Computed values

When hexagonal InGaO3 is calculated with GGA-PBEsol, the formation energy is -1.8 eV per atom. Experiment gives NbS2Cl2 (C2/m) a band gap of 1.89 eV (single crystal, 298 K, indirect, optical absorption). When NbS2Cl2 (C2/m, No. 12) is calculated with HSE, the computed band gap is 2.4 eV. When BiSc8S4 (I4/m, No. 87) is calculated with r²SCAN, the bulk modulus is 81 GPa. We ran r²SCAN+rVV10 on MnGeS4 (C2/m) and found that its electron mass within layers is 0.54 m_e, its electron density of states mass is 1.6 m_e, its effective density of conduction states at 300 K is 5.3e+19 per cm³, its distance to the next conduction band of its spin is 0.64 eV, its hole mass is 0.86 m_e and its hole mass within layers is 3.4 m_e.